Computed values

Crystal & Space group & Theory & Result \\
\hline
La₃Zn₂As₆ & C2/m & r2SCAN meta-GGA & ΔE_hull 16 meV per atom; cohesive energy 4.00 eV atom⁻¹; electronic density of states at the Fermi level N(EF) 0.10 per eV per atom; bare linear specific-heat coefficient γb 2.6 mJ/(mol K²); D_calc 6.45 g/cm^3 \\
Sc₂Hf₄Sn₃N₃ & C2/c & r2SCAN meta-GGA & ΔE_hull 64 meV per atom; cohesive energy 6.02 eV atom⁻¹; electronic density of states at the Fermi level N(EF) 0.35 per eV per atom; bare linear specific-heat coefficient γb 10.0 mJ/(mol K²); D_calc 9.97 g/cm^3; formation enthalpy with spin-orbit coupling -1.214 eV atom⁻¹ \\
Ca3Fe4Ga4 & I-43m & r2SCAN meta-GGA & ΔE_hull 137 meV per atom; cohesive energy 3.52 eV atom⁻¹; electronic density of states at the Fermi level N(EF) 0.64 per eV per atom; bare linear specific-heat coefficient γb 16.5 mJ/(mol K²); D_calc 4.80 g/cm^3 \\
CaAu₂Zn₉ & I4₁/amd & r2SCAN meta-GGA & ΔE_hull 6 meV per atom; cohesive energy 2.13 eV atom⁻¹; electronic density of states at the Fermi level N(EF) 0.30 per eV per atom; bare linear specific-heat coefficient γb 8.4 mJ/(mol K²); D_calc 8.66 g/cm^3; formation enthalpy with spin-orbit coupling -0.290 eV atom⁻¹ \\
HfTi & Cmcm & r2SCAN meta-GGA & ΔE_hull 33 meV per atom; cohesive energy 5.50 eV atom⁻¹; electronic density of states at the Fermi level N(EF) 0.87 per eV per atom; bare linear specific-heat coefficient γb 4.12 mJ/(mol K²); D_calc 9.47 g/cm^3; formation enthalpy with spin-orbit coupling 0.014 eV atom⁻¹ \\
CaZn₅ & Cmcm & r2SCAN meta-GGA & ΔE_hull 18 meV per atom; cohesive energy 1.82 eV atom⁻¹; electronic density of states at the Fermi level N(EF) 0.35 per eV per atom; bare linear specific-heat coefficient γb 4.92 mJ/(mol K²); D_calc 5.73 g/cm^3 \\
Zn₃InSb₃ & R-3 & r2SCAN+rVV10 & ΔE_hull 91 meV per atom; cohesive energy 2.30 eV atom⁻¹; electronic density of states at the Fermi level N(EF) 0.31 per eV per atom; bare linear specific-heat coefficient γb 5.11 mJ/(mol K²); D_calc 6.40 g/cm^3; formation enthalpy with spin-orbit coupling 0.000 eV atom⁻¹ \\
Ca₃Au₄Ge₂ & C2/m & r2SCAN meta-GGA & ΔE_hull 40 meV per atom; cohesive energy 3.82 eV atom⁻¹; electronic density of states at the Fermi level N(EF) 0.44 per eV per atom; bare linear specific-heat coefficient γb 9.36 mJ/(mol K²); D_calc 8.92 g/cm^3; formation enthalpy with spin-orbit coupling -0.754 eV atom⁻¹ \\
SrZnGa₂Si & Imm2 & r2SCAN meta-GGA & ΔE_hull 29 meV per atom; cohesive energy 3.11 eV atom⁻¹; electronic density of states at the Fermi level N(EF) 0.20 per eV per atom; bare linear specific-heat coefficient γb 2.40 mJ/(mol K²); D_calc 5.32 g/cm^3 \\
Ca₃PdPt₆B₂ & R-3m & r2SCAN meta-GGA & ΔE_hull 0.0 meV per atom; cohesive energy 5.62 eV atom⁻¹; electronic density of states at the Fermi level N(EF) 0.18 per eV per atom; bare linear specific-heat coefficient γb 5.3 mJ/(mol K²); D_calc 11.9 g/cm^3; formation enthalpy with spin-orbit coupling -0.866 eV atom⁻¹ \\
Ba₃Pd₄Zn₄ & I-43m & r2SCAN meta-GGA & ΔE_hull 46 meV per atom; cohesive energy 3.10 eV atom⁻¹; electronic density of states at the Fermi level N(EF) 0.62 per eV per atom; bare linear specific-heat coefficient γb 15.9 mJ/(mol K²); D_calc 7.10 g/cm^3 \\
Ta6CrPt & I4/mmm & r2SCAN meta-GGA & ΔE_hull 113 meV per atom; cohesive energy 7.26 eV atom⁻¹; electronic density of states at the Fermi level N(EF) 0.58 per eV per atom; bare linear specific-heat coefficient γb 10.88 mJ/(mol K²); D_calc 16.42 g/cm^3; formation enthalpy with spin-orbit coupling -0.154 eV atom⁻¹ \\
Y₃Mg₃Ir₂Pd & P-62m & r2SCAN meta-GGA & ΔE_hull 0.0 meV per atom; cohesive energy 4.69 eV atom⁻¹; electronic density of states at the Fermi level N(EF) 0.62 per eV per atom; bare linear specific-heat coefficient γb 13.14 mJ/(mol K²); D_calc 7.38 g/cm^3; formation enthalpy with spin-orbit coupling -0.699 eV atom⁻¹ \\
Ti₂Pd₂Cu₂GaAl & P-4m2 & r2SCAN meta-GGA & ΔE_hull 19 meV per atom; cohesive energy 4.50 eV atom⁻¹; electronic density of states at the Fermi level N(EF) 0.44 per eV per atom; bare linear specific-heat coefficient γb 8.32 mJ/(mol K²); D_calc 7.79 g/cm^3 \\
HfVZn4 & F-43m & r2SCAN meta-GGA & ΔE_hull 0.0 meV per atom; cohesive energy 3.05 eV atom⁻¹; electronic density of states at the Fermi level N(EF) 0.35 per eV per atom; bare linear specific-heat coefficient γb 4.98 mJ/(mol K²); D_calc 9.02 g/cm^3; formation enthalpy with spin-orbit coupling -0.229 eV atom⁻¹ \\
Y₄AuN₃ & P6₃/mmc & r2SCAN meta-GGA & ΔE_hull 107 meV per atom; cohesive energy 5.89 eV atom⁻¹; electronic density of states at the Fermi level N(EF) 0.24 per eV per atom; bare linear specific-heat coefficient γb 4.56 mJ/(mol K²); D_calc 7.27 g/cm^3; formation enthalpy with spin-orbit coupling -1.604 eV atom⁻¹ \\
Sc₅C & R-3m & r2SCAN meta-GGA & ΔE_hull 38 meV per atom; cohesive energy 4.88 eV atom⁻¹; electronic density of states at the Fermi level N(EF) 0.72 per eV per atom; bare linear specific-heat coefficient γb 10.14 mJ/(mol K²); D_calc 3.02 g/cm^3 \\
YNi₂Si₃ & I4/mmm & r2SCAN meta-GGA & ΔE_hull 42 meV per atom; cohesive energy 5.28 eV atom⁻¹; electronic density of states at the Fermi level N(EF) 0.47 per eV per atom; bare linear specific-heat coefficient γb 6.66 mJ/(mol K²); D_calc 5.36 g/cm^3 \\
Ba₂AgSb₂ & C2/m & r2SCAN+rVV10 & ΔE_hull 51 meV per atom; cohesive energy 3.64 eV atom⁻¹; electronic density of states at the Fermi level N(EF) 0.013 per eV per atom; bare linear specific-heat coefficient γb 0.15 mJ/(mol K²); D_calc 6.01 g/cm^3; formation enthalpy with spin-orbit coupling -0.995 eV atom⁻¹ \\
LaPd7Cu5 & Imm2 & r2SCAN meta-GGA & ΔE_hull 1 meV per atom; cohesive energy 4.35 eV atom⁻¹; electronic density of states at the Fermi level N(EF) 0.28 per eV per atom; bare linear specific-heat coefficient γb 8.5 mJ/(mol K²); D_calc 10.28 g/cm^3 \\
ZrNiZn₅ & P4/mmm & r2SCAN meta-GGA & ΔE_hull 40 meV per atom; cohesive energy 2.77 eV atom⁻¹; electronic density of states at the Fermi level N(EF) 0.37 per eV per atom; bare linear specific-heat coefficient γb 6.16 mJ/(mol K²); D_calc 7.28 g/cm^3 \\
Ba₂InTcO₆ & Fm-3m & r2SCAN meta-GGA & ΔE_hull 0.0 meV per atom; cohesive energy 5.35 eV atom⁻¹; electronic density of states at the Fermi level N(EF) 0.53 per eV per atom; bare linear specific-heat coefficient γb 12.4 mJ/(mol K²); D_calc 6.95 g/cm^3 \\
ZrTi₂Ni₄As₄ & Pm & r2SCAN meta-GGA & ΔE_hull 29 meV per atom; cohesive energy 4.88 eV atom⁻¹; electronic density of states at the Fermi level N(EF) 0.23 per eV per atom; bare linear specific-heat coefficient γb 6.1 mJ/(mol K²); D_calc 7.21 g/cm^3 \\
Y₄MgAu & F-43m & r2SCAN meta-GGA & ΔE_hull 11 meV per atom; cohesive energy 3.98 eV atom⁻¹; electronic density of states at the Fermi level N(EF) 1.07 per eV per atom; bare linear specific-heat coefficient γb 15.18 mJ/(mol K²); D_calc 5.56 g/cm^3; formation enthalpy with spin-orbit coupling -0.402 eV atom⁻¹ \\
SrPd₂ZnGa & I-4m2 & r2SCAN meta-GGA & ΔE_hull 66 meV per atom; cohesive energy 3.49 eV atom⁻¹; electronic density of states at the Fermi level N(EF) 0.39 per eV per atom; bare linear specific-heat coefficient γb 4.60 mJ/(mol K²); D_calc 7.20 g/cm^3 \\
HfZrZn₂ & Fm-3m & r2SCAN meta-GGA & ΔE_hull 19 meV per atom; cohesive energy 4.03 eV atom⁻¹; electronic density of states at the Fermi level N(EF) 0.18 per eV per atom; bare linear specific-heat coefficient γb 1.72 mJ/(mol K²); D_calc 9.24 g/cm^3; formation enthalpy with spin-orbit coupling -0.278 eV atom⁻¹ \\
BaNi₄Si₄ & I4/m & r2SCAN meta-GGA & ΔE_hull 70 meV per atom; cohesive energy 4.84 eV atom⁻¹; electronic density of states at the Fermi level N(EF) 0.48 per eV per atom; bare linear specific-heat coefficient γb 10.26 mJ/(mol K²); D_calc 5.88 g/cm^3 \\
RhPt₅Zn₆ & P2/m & r2SCAN meta-GGA & ΔE_hull 14 meV per atom; cohesive energy 4.16 eV atom⁻¹; electronic density of states at the Fermi level N(EF) 0.24 per eV per atom; bare linear specific-heat coefficient γb 7.0 mJ/(mol K²); D_calc 14.55 g/cm^3; formation enthalpy with spin-orbit coupling -0.572 eV atom⁻¹ \\
Nb8C3N2 & C2/m & r2SCAN meta-GGA & ΔE_hull 52 meV per atom; cohesive energy 7.25 eV atom⁻¹; electronic density of states at the Fermi level N(EF) 0.33 per eV per atom; bare linear specific-heat coefficient γb 10.3 mJ/(mol K²); D_calc 7.92 g/cm^3 \\
PuZrF₆ & Fm-3m & r2SCAN meta-GGA & ΔE_hull 163 meV per atom; cohesive energy 5.61 eV atom⁻¹; electronic density of states at the Fermi level N(EF) 0.26 per eV per atom; bare linear specific-heat coefficient γb 4.96 mJ/(mol K²); D_calc 4.22 g/cm^3; formation enthalpy with spin-orbit coupling -3.791 eV atom⁻¹ \\
Mg₂CuIn₃ & Cmcm & r2SCAN meta-GGA & ΔE_hull 71 meV per atom; cohesive energy 2.47 eV atom⁻¹; electronic density of states at the Fermi level N(EF) 0.32 per eV per atom; bare linear specific-heat coefficient γb 4.56 mJ/(mol K²); D_calc 5.94 g/cm^3 \\
Y₂HfRh₂ & P4/mbm & r2SCAN meta-GGA & ΔE_hull 91 meV per atom; cohesive energy 5.79 eV atom⁻¹; electronic density of states at the Fermi level N(EF) 0.74 per eV per atom; bare linear specific-heat coefficient γb 8.75 mJ/(mol K²); D_calc 8.64 g/cm^3; formation enthalpy with spin-orbit coupling -0.690 eV atom⁻¹ \\